First-principles data

At the PET-OMat-S (machine-learned potential) level, the Ti-Sn compound TiSn (P6/mmm) shows a volume of the conventional unit cell of 135.9 Å³, a number of atoms in the cell of 6 and a volume per atom of 22.65 Å³.
At the PBE level, fluorite silica shows a conventional cell volume of 96.26 Å³ and a number of atoms in the cell of 12.
At the PBE level, ordered In0.5Ga0.5N (P3m1) shows a cell volume (4 atoms) of 55.62 Å³.
At the r2SCAN+U level, tetragonal spinel copper ferrite shows a unit cell volume (Z = 4) of 296.2 Å³.
At the r2SCAN level, ScLaGe2O7 (P21/c) shows a unit cell volume (44 atoms) of 601.5 Å³ and a volume per atom of 13.67 Å³.
At the r2SCAN level, the lithium gallium rhodium oxide LiGaRh4O8 (F-43m) shows a unit cell volume (Z = 4) of 608.2 Å³.
According to LDA, the tin germanide SnGe (P21) has a cell volume of 290.7 Å³ and a number of formula units Z of 6.
According to PET-OMat-S (machine-learned potential), ordered Ba0.5Sr0.5NbO3 (P4/mmm) has a cell volume (10 atoms) of 139.9 Å³.